Computed values

compound; symmetry; method; result
CaPt3Ga4; P4/mmm; PET-OMAD-S (machine-learned potential); "volume of the conventional unit cell 146.0 Å³; number of formula units Z 1"
monoclinic GaZnCdLiO₄; No. 7; r2SCAN; "volume of the conventional unit cell 195.5 Å³; number of formula units Z 2"
tetragonal InScN₂; No. 123; CHGNet 0.3.0 (machine-learned potential); "volume of the conventional unit cell 48.97 Å³; number of formula units Z 1"
triclinic W₄V₅Nb₂; No. 2; r2SCAN; "volume of the conventional unit cell (Z = 1) 166.1 Å³; volume per atom 15.10 Å³"
trigonal Li₃BC₂; No. 164; vdW-DF-cx; volume of the conventional unit cell (12 atoms) 115.6 Å³
rhombohedral MnSi₂Se₄; No. 166; r2SCAN+rVV10; "volume of the conventional unit cell (hexagonal axes) 426.9 Å³; number of formula units Z 3"
orthorhombic SnAl₂S₄; No. 63; MACE-MPA-0 (machine-learned potential); "volume of the conventional unit cell (Z = 4) 542.3 Å³; volume per atom 19.37 Å³"
orthorhombic Cd₂PtY; No. 63; r2SCAN; volume of the conventional unit cell (16 atoms) 347.5 Å³